Computed values

| formula | symmetry | case | theory | remark | result |
|---|---|---|---|---|---|
| ordered Mg$_{0.25}$Zn$_{0.75}$S | P$\bar{4}$3m, cubic | $\mathrm{S_{i}}$ defect | r2SCAN with HSE06 band edges | - | spectral width of the emission at room temperature (e⁻ capture, initial q = +1) 0.38 eV |
| P42/mnm MgSb2O6(100) on P4mm BaTiO3(100), fit 2 | - | - | r2SCAN+rVV10 | - | separation work 1.32 J m⁻²; shortest nearest-neighbor distance across the interface 1.91 Å; interface dipole (ID) 1.15 eV |
| V$_{5}$GaB$_{2}$ | I4/mcm, tetragonal | - | r2SCAN meta-GGA | - | gallium electric field gradient (V$_{zz}$) 0.63 ×10²¹ V/m²; (V$_{xx}$ − V$_{yy}$)/V$_{zz}$ at the Ga site 0.00; abs(C$_{Q}$) for Ga 2.59 MHz; highest NQR transition frequency for Ga 1.30 MHz; boron electric field gradient (V$_{zz}$) 0.43 ×10²¹ V/m²; (V$_{xx}$ − V$_{yy}$)/V$_{zz}$ at the B site 0.09 |
| Cs$_{3}$RbN$_{6}$I$_{2}$ | P4, tetragonal | - | HSE06 hybrid DFT | doubtful | hole effective mass m$_{h}$* harmonically averaged over directions 1.493 m_0 |
| Al$_{2}$Se$_{2}$Te | I4$_{1}$md, tetragonal | at 8 GPa | r2SCAN meta-GGA | - | lowest zone-center optical phonon frequency (negative if imaginary) 44.05 1/cm; mean phonon thermal conductivity κ$_{ph}$ at a temperature of 300 K 4.459 W/(m K); lattice thermal conductivity κ$_{⊥}$ (normal to c) at room temperature 4.430 W/(m K); lattice thermal conductivity in the c direction at room temperature 4.515 W/(m K); κ$_{l}$,avg (300 K, no isotope scattering) 4.565 W/(m K) |
| Cs$_{2}$PuI$_{5}$Cl | I4mm, tetragonal | - | r2SCAN+rVV10 | - | μ$_{0M}$ 0.12 T |
| LaB4C4 | P-6m2 | +1.2% biaxial strain in the (0001) plane | MS1 | - | mean density of states in a window of roughly ±0.2 eV centred on E$_{F}$ 0.404 states/eV per atom; energy relative to the unstrained structure 6.549 meV/atom; mean in-plane normal stress in the tension-positive convention 6.245 GPa |
| BaGaAlO4 | C2 | electrons | r2SCAN+SOC | - | Seebeck coefficient S at T = 900 K and doping concentration 1e+18 cm⁻³ -528 μV K⁻¹; Seebeck coefficient S at T = 900 K and doping concentration 1e+19 cm⁻³ -332 μV K⁻¹; Seebeck coefficient S at T = 900 K and doping concentration 1e+20 cm⁻³ -151 μV K⁻¹ |